DFT results

crystal  space group  functional  result
La-Al-Cd compound La2AlCd  Cmmm, #65  HSE06  volume of the unit cell (Z = 2) 233.0 Å³
TiNb3S4Se4  P3m1, #156  rVV10  unit cell volume (12 atoms) 259.2 Å³
Rb2SnSb2Se6  P-3, #147  r²SCAN+rVV10  unit-cell volume (11 atoms) 351.0 Å³
lithium indium telluride LiInTe2  P-3m1, #164  PBE0+SOC  unit cell volume (4 atoms) 107.8 Å³; volume per atom 26.95 Å³
SnSi2S5O  P1, #1  PBE+D3  volume of the conventional unit cell 200.5 Å³; number of formula units Z 1; volume per atom 22.27 Å³
Fe2CoPt  P-6m2  MACE-MPA-0 (machine-learned potential)  conventional cell volume 52.23 Å³; number of formula units Z 1
TmAsS  Pnma, #62  r²SCAN  unit cell volume (12 atoms) 238.7 Å³; volume per atom 19.89 Å³
SnGe4O9  C2, #5  r²SCAN+rVV10  unit cell volume (Z = 2) 353.9 Å³
AuPb4  Fd-3m  GGA-PBEsol  unit cell volume 1275 Å³; number of atoms in the cell 40
IrZn2  P4/mmm  r²SCAN  conventional cell volume 50.16 Å³; number of atoms in the cell 3
niobium tantalum nitride NbTaN2  Imm2, #44  GGA-PBEsol  volume of the conventional unit cell 85.19 Å³; number of formula units Z 2
Cs-K compound CsK4  C2/m, #12  LDA  cell volume (10 atoms) 699.3 Å³